Compound; Symmetry; Method; Remark; Bulk-to-shear modulus ratio; Longitudinal speed of sound [km/s]; Transverse sound velocity [km/s]; Average acoustic velocity [km/s]; θ_Debye [K]; Minimum lattice thermal conductivity κ_min [W m⁻¹ K⁻¹]
IrRh3B3; R-3; DFT-r2SCAN; metallic, and in good metals electrons carry most of the heat; 3.45; 5.44; 2.49; 2.80; 375; 1.2
Co3La4O10; Fmm2; r²SCAN+U; metallic, and in good metals electrons carry most of the heat; 1.99; 6.39; 3.50; 3.91; 505; 1.4
ThSiSe; I4/mmm; DFT-r2SCAN; metallic, and in good metals electrons carry most of the heat; 1.62; 4.69; 2.73; 3.03; 314; 0.68
AlYF6; Fm-3m; DFT-r2SCAN; -; 2.29; 7.23; 3.80; 4.25; 505; 1.3
RuInSbO6; P4_2nm; DFT-r2SCAN; -; 2.21; 7.11; 3.78; 4.22; 554; 1.6
ZrTi2Te; Cmcm; DFT-r2SCAN; metallic, and in good metals electrons carry most of the heat; 2.15; 5.46; 2.93; 3.27; 359; 0.86
Zr3PtP; Cmcm; DFT-r2SCAN; metallic, and in good metals electrons carry most of the heat; 2.32; 5.14; 2.69; 3.01; 328; 0.79
CdAl2Cl8; Pc; r²SCAN+rVV10; -; 1.89; 3.02; 1.68; 1.87; 188; 0.40